Calculated properties

Task: estimate the r2SCAN result for MgCd2WO6 (P21/c).
Answer: hull distance 13 meV atom⁻¹, cohesive energy (E_coh) 4.97 eV/atom, mass density 7.71 g/cc and spin-orbit-corrected formation energy per atom -2.075 eV/atom

Q: What does r2SCAN give for V2ScN (P4/nmm, #129)?
A: The computed band gap Eg is 0.0 eV.

Task: estimate the LDA result for Ni5PdFe3Mn (Pmm2, #25) (remark: doubtful: it includes the strain energy of another functional's geometry).
Answer: enthalpy of formation 0.0 eV/atom

Task: estimate the r²SCAN with HSE06 band edges result for the B_Sn defect in half-Heusler hafnium nickel stannide (under the most favorable growth conditions for the defect).
Answer: charge-state +1 formation energy (EF at the VB maximum) 3.88 eV, charge-state 0 formation energy (EF at the VB maximum) 3.41 eV and charge-state -1 formation energy (EF at the VB maximum) 3.44 eV

Task: estimate the PET-OMat-S (machine-learned potential) result for RhTiAs (F-43m, #216).
Answer: enthalpy of formation -0.9 eV/atom

Task: estimate the r2SCAN result for Cu2HgSnS4 (I-42m).
Answer: mean vibrational frequency 178 cm-1, θD (from mean phonon frequency) 342 K, largest frequency gap in the phonon band structure 75 cm-1, zero-point energy 33.1 meV atom⁻¹ and specific isochoric heat capacity cv at T = 298 K 0.321 J/g·K

Task: estimate the r²SCAN+rVV10 result for CuBiO2 (P2_1/m, #11).
Answer: intralayer electron effective mass 0.55 m_0, density of states effective mass for electrons 0.44 m_0, effective conduction band density of states (300 K) 7.4e+18 cm⁻³, ΔE to next CB 1.49 eV, valence-band hole effective mass 1.7 m_0 and mh* (∥ layers) 1.3 m_0

Task: estimate the HSE06 result for AuPtF6 (C2/c, #15).
Answer: computed minimum direct band gap 2.00 eV and computed Eg (with SOC) 1.99 eV

Task: estimate the r2SCAN result for Ti3TaSi4C8 (R3m, #160) (P = 8 GPa).
Answer: volumetric strain -3.743 %

Q: What does r2SCAN give for GdBO3 (gadolinium orthoborate) (C2/c, #15)?
A: The enthalpy of formation is -3.3 eV/atom.

Task: estimate the r2SCAN result for Ga7Pd3 (Im-3m, #229).
Answer: shortest Pd–Ga bond length 2.58 Å

Task: estimate the vdW-DF-C09 result for the neutral B_i defect in ZnPt5As (P4/mmm, #123) (28-atom simulation cell).
Answer: DOS near EF (about ±0.4 eV) 0.280 states/eV per atom